Calculated properties

According to DFT (r2SCAN), double perovskite Ca2LuTaO6 has an electron mass (along b) of 1.0 m_e, an electron mass (at 13° from the normal to the ab plane) of 1.0 m_e and an electron mass (at 13° from a) of 1.3 m_e. At the r2SCAN+rVV10 level, ordered K0.5Na1.5Al2Se3 in #12 shows an electron mass (at 5° from [101]) of 0.36 m_e, an electron mass (at 19° from [10−1]) of 0.64 m_e and an electron mass (along b) of 0.79 m_e.